DFT results

Task: estimate the r2SCAN+rVV10 result for PtSr2As2 in C2/m, no. 12.
Answer: free-carrier plasma frequency 2.57 eV, RMS Fermi velocity 4.38 ×10⁵ m/s, ρ_0 × λ 36.5 ×10⁻¹⁶ Ω m², lowest plasma frequency ω_p 0.79 eV, max. plasma freq. 4.00 eV and ρλ product along the best axis 17.3 ×10⁻¹⁶ Ω m²